When CaCu2Sn (P4/mmm) (on the lattice of CaPd2Sn) is calculated with r2SCAN+SOC, the calculated band gap is 0.0 eV. When InAu2AsS4 (P1) (at 2 GPa) is calculated with HISS, the calculated band gap is 1.5 eV. When MgBe2Se3 (Cc) is calculated with HSE06, the calculated band gap is 3.5 eV. When Pd7Cd (Fm-3m) is calculated with rSCAN, the calculated band gap is 0.0 eV.